Computed values

* ScCo2ZnGe2 [P-3m1, trigonal]: DFT (PBEsol) heat of formation -0.47 eV per atom
* BeAlO(PO4) [Pnma, orthorhombic]: hybrid DFT (HSE06) heat of formation -2.75 eV per atom
* B1 MnO: DFT-LDA heat of formation -1.19 eV per atom; vs experimental value: formation enthalpy -385.1 kJ/mol (cubic, 298 K)
* CaB2O4 [Pa-3]: DFT (r2SCAN) heat of formation -2.90 eV per atom; vs experimental value: CaB2O4 (orthorhombic, Pbcn): formation enthalpy -2031 kJ/mol
* La2PdZn3 [Fmmm, orthorhombic]: DFT (r2SCAN) heat of formation -0.53 eV per atom
* Na2LiNpCl8 [P2/m, monoclinic]: r²SCAN+U heat of formation -1.82 eV per atom
* MnFe3Te4 [Cm, monoclinic]: DFT (r2SCAN) heat of formation -0.14 eV per atom
* Pd3Cu2In [Cmmm, orthorhombic]: DFT (r2SCAN) heat of formation -0.33 eV per atom
* Hg2ZnSTe2 [I-4m2]: r²SCAN+D3(BJ)-ATM heat of formation -0.31 eV per atom
* CsRbTe3 [Cmc21, orthorhombic]: DFT (r2SCAN) heat of formation -0.90 eV per atom
* In2Al3P3As2 [Cm, monoclinic]: DFT-LDA (remark: doubtful: it includes the strain energy of another functional's geometry) heat of formation -0.40 eV per atom
* BaSrSnSe4 [Ama2]: r²SCAN+rVV10 heat of formation -1.57 eV per atom